CrTeS (P3m1)
functional: r²SCAN+rVV10
wavelength (dip in reflectance): 410 nm
reflectance (dip in reflectance): 35 %

Nb2 O8 Pu1 (C2/m)
functional: r²SCAN+U
electrons per atom (filled shells, O 2p): 4.6
band centre from the valence band top (filled shells, O 2p): -2.47 eV

Ag2 Ca1 O4 (I4₁/a)
functional: r²SCAN + spin-orbit coupling
valence spin splitting: 0.00 meV
valence spin splitting coefficient α: 0.00 eV Å
conduction spin splitting: 0.00 meV
conduction spin splitting coefficient α: 0.00 eV Å

Ca10 O24 P6 S1 (P3̄)
functional: r²SCAN
electron mass (in the ab plane): 1.4 m_e
electron mass (along c): 0.60 m_e

YbTl (Pm-3m)
functional: r²SCAN
remark: metallic, and in good metals electrons carry most of the heat
bulk over shear modulus: 2.00
longitudinal sound speed: 2.59 km/s
transverse sound speed: 1.42 km/s
mean sound speed: 1.58 km/s
Debye temperature: 156 K
minimum lattice thermal conductivity: 0.33 W/(m K)

SrLa2IrO6 (P21/c)
functional: r²SCAN
hole mass (at 23° from the normal to the bc plane): 3.5 m_e
hole mass (along b): 8.1 m_e
hole mass (at 23° from c): 17 m_e

Zr₃Ba/amorphous Al₂O₃ interface
functional: r²SCAN
remark: a learned potential made the glass
work function of the parted electrode: 2.37 eV
unrelaxed work of separation: 2.34 J/m²

Ta1 Te4 (C2/c), In-for-Ta substitution (In_Ta), 1/6 substitution
functional: LDA
remark: doubtful: it includes the strain energy of another functional's geometry
substitution energy: 1.6 eV

SbSeS5 (P1), holes
functional: HSE06 + spin-orbit coupling
highest power factor over relaxation time (300 K): 9.5 ×10¹⁰ W/(m K² s)
highest power factor over relaxation time (600 K): 10 ×10¹⁰ W/(m K² s)
highest power factor over relaxation time (900 K): 10 ×10¹⁰ W/(m K² s)

LaCr2AmO6 (Pmc21)
functional: r²SCAN+U
electron density of states mass: 12 m_e
effective density of conduction states at 300 K: 1.1e+21 per cm³
distance to the next conduction band of its spin: 0.00 eV
distance to the conduction bottom of the other spin: 1.52 eV
hole mass: 12 m_e
hole density of states mass: 6.8 m_e

Ca1 Mn1 O8 S2 (P3̄m1)
functional: r²SCAN+U
shear modulus: 29.8 GPa
Young's modulus: 79.6 GPa
Poisson ratio: 0.33
density: 3.05 g/cm³
hydrostatic bulk modulus: 78.1 GPa
universal anisotropy index: 1.7

Ba1 Ga2 Pt3 (P6/mmm)
functional: r²SCAN
formation energy: -0.9 eV per atom

As2 Hf1 Sr1 (R3m)
functional: r²SCAN+rVV10
field gradient Vzz (Sr): -6.29 ×10²¹ V/m²
field gradient's asymmetry (Sr): 0.00
quadrupole coupling size (Sr): 46.4 MHz
highest NQR line (Sr): 7.73 MHz
field gradient Vzz (Hf): -6.55 ×10²¹ V/m²
field gradient's asymmetry (Hf): 0.00

ZrNb3In10 (Amm2)
functional: r²SCAN
formation energy: -0.2 eV per atom

SnPbS2 (Pmmm), neutral S vacancy (next to 6 Sn), 24-atom cell, from the pure elements
functional: r²SCAN
formation energy: 2.3 eV

Cu2 Pd1 (C2/m)
functional: r²SCAN
volume: 13 Å³ per atom